{"compound": "scandium titanium nitride (ScTi4N5)", "space_group": "No. 71", "method": "DFT (r2SCAN)", "r2SCAN pairing gap variation over the Fermi surface, with spin-orbit correction if any [%]": 52, "intrinsic London penetration depth from r²SCAN, with any correction for spin-orbit coupling [nm]": 42, "ξ_clean (r²SCAN, incl. spin-orbit coupling correction, if any) [nm]": 59, "λ⟨ω²⟩ (r2SCAN, with any SOC correction) [meV²]": 1154, "r2SCAN logarithmically averaged phonon energy ħω_log, with the spin-orbit coupling correction if any [meV]": 32.6}